{"compound": "Ca1 O6 Ru2", "space_group": "Pnma", "method": "r²SCAN", "phonon cut-off frequency ν_max [cm⁻¹]": 759, "average phonon wavenumber [cm⁻¹]": 367, "Θ_D from the first moment of the phonon DOS [K]": 705, "largest frequency gap in the phonon band structure [cm⁻¹]": 0, "E_ZPE [meV per atom]": 68.3, "heat capacity per unit mass at constant volume and 298 K [J/g·K]": 0.504}
{"compound": "Pb(001)/B-terminated TaB2(0001) (aluminium diboride type) interface", "method": "r2SCAN+rVV10", "ideal work of separation [J m-2]": 1.36, "work of adhesion (capped at twice the metal surface energy) [J m-2]": 0.93, "Young–Dupré contact angle [degrees]": 0, "interfacial separation [Å]": 2.50}
{"compound": "Al5N2P2Sb", "space_group": "R3m", "system": "+1.5% uniaxial strain along [11-20]", "method": "HSE", "remark": "doubtful", "DOS within ~0.2 eV of E_F [states/eV per atom]": 0.137}
{"compound": "Co1 Cu1 Ir1 Ni1", "space_group": "P3m1", "method": "r²SCAN", "mean atomic volume [Å³/atom]": 12}
{"compound": "Ga1 Sc1 Te3", "space_group": "Cmc21", "method": "r²SCAN", "mean atomic volume [Å³/atom]": 32}
{"compound": "Ag1 Ge1 P3 Si1", "space_group": "Cm", "system": "arsenic-for-silicon substitution (AsSi), in the growth that favours it most", "method": "r2SCAN with HSE06 band edges", "E_form at the VBM (q = 0) [eV]": 1.50, "E_form at the VBM (q = -1) [eV]": 1.55, "E_form at the VBM (q = -2) [eV]": 2.30, "E_form at the VBM (q = -3) [eV]": 3.01}
{"compound": "Cr3Mn2", "space_group": "I4/mmm", "system": "double counting: fixed, bands: r2scan, kelvin: 600", "method": "r2SCAN+DMFT at 600 K with a fixed double counting, paramagnetic", "calculated paramagnetic-phase band gap from dynamical mean-field theory [eV]": 0.0}
{"compound": "Zr4TaZn5", "space_group": "P4/mmm", "method": "r²SCAN", "Zr 4d partial density of states at the Fermi level per eV per Zr atom": 0.39, "Ta 5d partial density of states at the Fermi level per eV per Ta atom": 0.58, "Zn 3d partial density of states at the Fermi level per eV per Zn atom": 0.006}
{"compound": "Au1 In4 P2", "space_group": "C2/m", "method": "r²SCAN", "mean radius of the first coordination shell around the indium site [Å]": 2.787}
{"compound": "Ga4 Sr3", "space_group": "Immm", "method": "r²SCAN", "d_NN(Ga–Ga) [Å]": 2.51, "first-neighbor distance r(Sr–Ga) [Å]": 3.30}
{"compound": "Al1 Ge1 Te3", "space_group": "P-31m", "method": "HSE", "calculated E_g [eV]": 1.7}
{"compound": "Ca1 Mg2 Zn1", "space_group": "Cmcm", "method": "r²SCAN", "ω_p [eV]": 4.83, "square root of the mean-square Fermi velocity [×10⁵ m/s]": 6.36, "interconnect figure of merit ρλ [×10⁻¹⁶ Ω m²]": 14.4, "lowest Drude plasma frequency [eV]": 3.92, "maximum plasma frequency [eV]": 5.23, "ρλ along the most favorable axis [×10⁻¹⁶ Ω m²]": 11.9}